Computed values

Ca2Ir2Zn3In (space group Cm, No. 8) was studied in r2SCAN, where its optical reflectivity R at 450 nm equals 57 %, its optical reflectivity R at 550 nm equals 61 %, its optical reflectivity R at 633 nm equals 62 % and its optical reflectivity R at 650 nm equals 62 %.
Hf2RuGa3 (space group P6_3/mmc, No. 194) was studied in r2SCAN, where its optical reflectivity R at 450 nm equals 48 %, its optical reflectivity R at 550 nm equals 49 %, its optical reflectivity R at 633 nm equals 56 % and its optical reflectivity R at 650 nm equals 56 %.
Within r2SCAN, V2RuN (space group R3m, No. 160) is found to have an optical reflectivity R at 450 nm of 69 %, an optical reflectivity R at 550 nm of 67 %, an optical reflectivity R at 633 nm of 70 % and an optical reflectivity R at 650 nm of 70 %.
Within r2SCAN, ScMn2Al4 (space group I4/mmm) is found to have an optical reflectivity R at 450 nm of 46 %, an optical reflectivity R at 550 nm of 48 %, an optical reflectivity R at 633 nm of 48 % and an optical reflectivity R at 650 nm of 48 %.